DFT results

formula, space group, theory, result
ZrNb2N3, P-3m1, DFT (PBE), volume of the conventional unit cell 66.73 Å³; number of formula units Z 1
Ba2InSnS5, #36, r2SCAN+rVV10, volume of the conventional unit cell 952.2 Å³; number of formula units Z 4
In5As3Sb2, #8, rev-vdW-DF2, unit-cell volume 645.2 Å³; number of formula units Z 2
Mg5S4Se, #160, DFT (PBE), conventional cell volume (hexagonal axes) 715.2 Å³; number of formula units Z 3
RbSrCaO6I, #146, PBEsol0, conventional cell volume (hexagonal axes) 471.0 Å³; number of formula units Z 3
SnGe, P63mc, DFT (PBE), conventional cell volume 120.6 Å³; number of formula units Z 2
In2GaAl3N6, P3m1, DFT (PBE), volume of the conventional unit cell 150.6 Å³; number of formula units Z 1
Sc2TiCo3, #65, DFT (r2SCAN), volume of the conventional unit cell 176.6 Å³; number of formula units Z 2
Sn2GeCl8, #14, r2SCAN+rVV10, unit cell volume 567.7 Å³; number of formula units Z 2
In2S2Te, #139, DFT (PBEsol), conventional cell volume 228.8 Å³; number of atoms in the cell 10; volume per atom 22.88 Å³
tantalum pentoxide, #65, DFT (PBE), unit cell volume (Z = 2) 197.8 Å³
ordered PtS0.6SeTe0.4, #156, rVV10, cell volume (15 atoms) 330.3 Å³
Cd5OTe4, #119, DFT (PBEsol), conventional cell volume (Z = 2) 587.1 Å³; volume per atom 29.36 Å³
RbNaMgSe2, #119, PBEsol+D3, unit-cell volume (10 atoms) 282.2 Å³
Rb5Ni2Pd3F15, #194, r2SCAN+U, volume of the unit cell (50 atoms) 768.5 Å³
Ba2NiGe2P5, #2, DFT (r2SCAN), unit cell volume (Z = 8) 1875 Å³; volume per atom 23.44 Å³
Hf3CBi, #63, DFT (r2SCAN), unit cell volume (20 atoms) 376.2 Å³
AgAuSn4, P4/mmm, DFT (LDA), volume of the unit cell (6 atoms) 147.4 Å³; volume per atom 24.56 Å³
LiYSTe, #156, MS2, cell volume 105.5 Å³; number of formula units Z 1; volume per atom 26.39 Å³
BaHfSi3O9, #188, DFT (PBEsol), unit cell volume 397.3 Å³; number of formula units Z 2; volume per atom 14.19 Å³
cubic antiperovskite Ni3ZnN, -, DFT (r2SCAN), cell volume 51.65 Å³; number of atoms in the cell 5; volume per atom 10.33 Å³
AgHgAsTe3, #9, r2SCAN+rVV10, unit-cell volume 702.5 Å³; number of atoms in the cell 24
Na2PtTe, Cmcm, r2SCAN+rVV10, conventional cell volume 373.8 Å³; number of atoms in the cell 16
SrMnBi2, #129, DFT (PBEsol), conventional cell volume (8 atoms) 227.0 Å³
Ta3Nb3Fe7, #160, SevenNet-l3i5 (machine-learned potential), "volume of the conventional unit cell (hexagonal axes, Z = 3) 550.8 Å³"
calcium oxide, -, MACE-MPA-0 (machine-learned potential), unit-cell volume (Z = 4) 112.8 Å³
Hf2WIn, #123, vdW-DF3-opt2, unit cell volume 78.67 Å³; number of atoms in the cell 4
CaZn3S3Se, #156, DFT (PBEsol), cell volume (8 atoms) 179.5 Å³
BaRh2In, #194, DFT (r2SCAN), cell volume V 207.2 Å³; number of formula units Z 2; volume per atom 25.90 Å³
SnSiO4, #4, MACE-MPA-0 (machine-learned potential), cell volume V 188.8 Å³; number of formula units Z 2
Cs2GaH4I, #125, DFT (r2SCAN), unit cell volume 428.5 Å³; number of atoms in the cell 16; volume per atom 26.78 Å³
TiMoN2, #194, PET-OMat-S (machine-learned potential), cell volume 78.81 Å³; number of atoms in the cell 8